| Formula | Method | Result |
|---|---|---|
| SiO₂(101̄0) [P3₂21]/Si₂N₂O(110) [Cmc2₁] interface | r2SCAN+rVV10 | shortest distance across 1.62 Å |
| Ru(101̄1) [P6₃/mmc]/ScAl₃N₄(010) [Cm] [wurtzite (11-20)] interface | r2SCAN+rVV10 | shortest distance across 2.11 Å; interface dipole 1.53 eV |
| NiGe(001) [Pnma]/AlN(112̄0) [P6₃mc] interface | r2SCAN+rVV10 | shortest distance across 1.94 Å; interface dipole 0.601 eV |
| Nb₂AlC(0001) [P6₃/mmc]/Ge₄As₂Te₇(0001) [R3̄m] interface | r2SCAN+rVV10 | shortest distance across 2.71 Å; interface dipole 0.303 eV |
| Ru₂Si(001) [Pnma]/CaNb₂O₄(010) [Pbcm] interface | r2SCAN+rVV10 | shortest distance across 2.97 Å; interface dipole 2.49 eV |
| NbIr₃(100) [Pm3̄m]/Cu₃VSe₄(100) [P4̄3m] interface | r2SCAN+rVV10 | shortest distance across 2.44 Å; interface dipole 0.276 eV |
| LuMg(100) [Pm3̄m]/ZnGeAs₂(100) [I4̄2d] interface, fit 2 | r2SCAN+rVV10 | shortest distance across 2.59 Å; interface dipole -1.27 eV |
| AlPO₄(0001) [P3₁21]/Sc₂O₂S(0001) [P6₃/mmc] interface | r2SCAN+rVV10 | shortest distance across 1.73 Å |
| Nb(100) [Im3̄m]/ZrO₂(110) [P2₁/c] interface, fit 3 | r2SCAN+rVV10 | shortest distance across 2.05 Å; interface dipole 0.907 eV |
| I4/mcm W2B(101) on R-3m Sb2Te3(0001) | r2SCAN+rVV10 | shortest distance across 2.20 Å; interface dipole -0.08 eV |
| NbN(100) [Fm3̄m]/CuAlTe₂(001) [I4̄2d] interface | r2SCAN+rVV10 | shortest distance across 3.00 Å; interface dipole -1.65 eV |
| NiAl(110) [Pm3̄m]/HoNiSb(110) [F4̄3m] interface | r2SCAN+rVV10 | shortest distance across 2.34 Å; interface dipole 1.16 eV |
| Pt₂Si(112) [I4/mmm]/K₂O(111) [Fm3̄m] interface | r2SCAN+rVV10 | shortest distance across 3.20 Å; interface dipole 3.29 eV |
| MoO₂(101̄) [P2₁/c]/AlAs(110) [F4̄3m] interface | r2SCAN+rVV10 | shortest distance across 1.76 Å; interface dipole -0.266 eV |
| TaTe₂(201̄) [C2/m]/BP(111)B [F4̄3m] interface | r2SCAN+rVV10 | shortest distance across 3.26 Å; interface dipole -0.92 eV |
| Mo₂C(101) [Pbcn]/NaLuS₂(0001) [R3̄m] interface | r2SCAN+rVV10 | shortest distance across 2.39 Å; interface dipole 2.86 eV |
| BaNbO₃(100) [Pm3̄m]/PbS(100) [Fm3̄m] interface | r2SCAN+rVV10 | shortest distance across 2.59 Å |
| NdS(100) [Fm3̄m]/La₂O₃(0001) [P3̄m1] interface | r2SCAN+rVV10 | shortest distance across 2.33 Å; interface dipole 0.30 eV |
| I-42d ZnSnSb2(100) on F-43m GaSb(100), fit 2 | r2SCAN+rVV10 | shortest distance across 2.61 Å |
| RbCl(100) [Fm3̄m]/Si(111) [Fd3̄m] interface | r2SCAN+rVV10 | shortest distance across 2.22 Å |
| Rh₂P(100) [Fm3̄m]/BeO(101̄0) [P6₃mc] interface | r2SCAN+rVV10 | shortest distance across 2.18 Å; interface dipole 0.92 eV |
| Pm-3m ZrRu(111) on P21/c NdS2(011) | r2SCAN+rVV10 | shortest distance across 2.36 Å; interface dipole 0.713 eV |
| YPt₃(110) [Pm3̄m]/CuPN₂(110) [I4̄2d] interface, fit 2 | r2SCAN+rVV10 | shortest distance across 2.04 Å; interface dipole -0.511 eV |
| SrO(100) [Fm3̄m]/Cu₃TaSe₄(100) [P4̄3m] interface | r2SCAN+rVV10 | shortest distance across 1.86 Å |
| Fm-3m HoS(100) on P63/mmc WSe2(0001) | r2SCAN+rVV10 | shortest distance across 3.25 Å; interface dipole -1.71 eV |
| I4/mmm MoSi2(101) on P63/mmc MoSe2(0001), fit 2 | r2SCAN+rVV10 | shortest distance across 2.49 Å; interface dipole 0.388 eV |
| Pm-3m CoGa(110) on Cm AlGa3N4(010) [wurtzite (11-20)] | r2SCAN+rVV10 | shortest distance across 2.02 Å; interface dipole 0.44 eV |
| TiAl(110) [P4/mmm]/GaAs(100) [F4̄3m] interface | r2SCAN+rVV10 | shortest distance across 2.53 Å; interface dipole -1.60 eV |
| Zn(0001) [P6₃/mmc]/GeSb₂Te₄(0001) [R3̄m] interface | r2SCAN+rVV10 | shortest distance across 2.90 Å |
| MoO₂(100) [P4₂/mnm]/Na₂S(110) [Fm3̄m] interface | r2SCAN+rVV10 | shortest distance across 2.25 Å; interface dipole 2.43 eV |
| ScGe(010) [Cmcm]/GaAs(110) [F4̄3m] interface | r2SCAN+rVV10 | shortest distance across 2.62 Å; interface dipole -1.87 eV |
| Cu₂O(110) [Pn3̄m]/Cs₂SnCl₆(110) [Fm3̄m] interface | r2SCAN+rVV10 | shortest distance across 2.10 Å |